DFT results

With r2SCAN, we obtain for Hf3Mn2Al (space group P4/mmm) a reflectivity at 450 nm of 55 %, a reflectivity at 550 nm of 57 %, a reflectivity at 633 nm of 53 % and a reflectivity at 650 nm of 52 %.
With r2SCAN, we obtain for Y2PdPt2 (space group P4/mbm, tetragonal) a reflectivity at 450 nm of 50 %, a reflectivity at 550 nm of 51 %, a reflectivity at 633 nm of 50 % and a reflectivity at 650 nm of 51 %.
Calculations on Zr3C (space group Immm) with r2SCAN yield a reflectivity at 450 nm of 47 %, a reflectivity at 550 nm of 45 %, a reflectivity at 633 nm of 47 % and a reflectivity at 650 nm of 47 %.
Calculations on Pd9Al2Bi (space group P4/mmm, tetragonal) with r2SCAN yield a reflectivity at 450 nm of 64 %, a reflectivity at 550 nm of 64 %, a reflectivity at 633 nm of 64 % and a reflectivity at 650 nm of 64 %.
With r2SCAN, we obtain for La2Pt4In3Si (space group P-4m2, tetragonal) a reflectivity at 450 nm of 43 %, a reflectivity at 550 nm of 49 %, a reflectivity at 633 nm of 55 % and a reflectivity at 650 nm of 56 %.
Calculations on MgTiRhIn (space group P4mm, tetragonal) with r2SCAN yield a reflectivity at 450 nm of 55 %, a reflectivity at 550 nm of 51 %, a reflectivity at 633 nm of 51 % and a reflectivity at 650 nm of 51 %.
Calculations on Sr2Ni4InSn3 (space group P-4m2, tetragonal) with r2SCAN yield a reflectivity at 450 nm of 43 %, a reflectivity at 550 nm of 51 %, a reflectivity at 633 nm of 61 % and a reflectivity at 650 nm of 63 %.
With r2SCAN, we obtain for Zr3RhGa3Ge2 (space group P-62m, hexagonal) a reflectivity at 450 nm of 50 %, a reflectivity at 550 nm of 48 %, a reflectivity at 633 nm of 53 % and a reflectivity at 650 nm of 53 %.
Calculations on Zr7Rh2Pt2 (space group Imm2, orthorhombic) with r2SCAN yield a reflectivity at 450 nm of 51 %, a reflectivity at 550 nm of 54 %, a reflectivity at 633 nm of 58 % and a reflectivity at 650 nm of 58 %.
With r2SCAN, we obtain for AgPdPt2O6 (space group Cmmm, orthorhombic) a reflectivity at 450 nm of 36 %, a reflectivity at 550 nm of 35 %, a reflectivity at 633 nm of 38 % and a reflectivity at 650 nm of 37 %.
Calculations on MgNi6Ga5 (space group Cmmm) with r2SCAN yield a reflectivity at 450 nm of 39 %, a reflectivity at 550 nm of 42 %, a reflectivity at 633 nm of 44 % and a reflectivity at 650 nm of 45 %.
Calculations on Sr3Fe2GaO9 (space group P-3m1, trigonal) with r²SCAN+U yield a reflectivity at 450 nm of 26 %, a reflectivity at 550 nm of 19 %, a reflectivity at 633 nm of 21 % and a reflectivity at 650 nm of 21 %.